DFT results

We ran r2SCAN on FeTa4Se8 in P63/mmc and found that its total magnetic moment per atom is 0.25 μB/atom. We ran HSE06 on Ag2V2O7 in C2/m and found that its size of the largest magnetic moment inside any silver atomic sphere is 0.50 μB. We ran HSE06 on Na on the Mg site in Na2MgSi5O12 in P2/c and found that its (0/-) thermodynamic transition level above the valence band edge is 1.06 eV and its (0/-) thermodynamic transition level below the conduction band edge is 5.94 eV. We ran r2SCAN+rVV10 on LaGeO2(PO4) in Pc and found that its E_form is -2.77 eV per atom. We ran r2SCAN on ScPd2Zn in I4/mmm and found that its Bader volume averaged over Sc sites is 10.0 Å3, its Bader volume averaged over Pd sites is 19.4 Å3 and its Bader volume averaged over Zn sites is 13.6 Å3. When a neutral vacant Al site in LiCd2AlSe4 in I-4 (40-atom cell) is calculated with HSE06 (remark: doubtful: the run may have ended in a false, metastable or unconverged electronic or spin state), the calculated width of the largest electronic gap close to EF is 1.175 eV, the calculated highest occupied to lowest unoccupied eigenvalue gap is 0.000 eV and the maximum site-projected spin moment is 0.221 μB. We ran r2SCAN+U on Na14Mn2O9 in P-3 and found that its stiffness coefficient c11 is 102 GPa, its stiffness coefficient c12 is 33.1 GPa, its stiffness coefficient c13 is 38.5 GPa, its stiffness coefficient c33 is 92.9 GPa, its stiffness coefficient c44 is 34.2 GPa and its stiffness coefficient c14 is 0.0 GPa. When Y2Ru3PtSi4 in P-4m2 is calculated with r2SCAN, the DOS at EF with SOC is 0.35 per eV per atom and the cohesive energy with SOC is 6.05 eV per atom.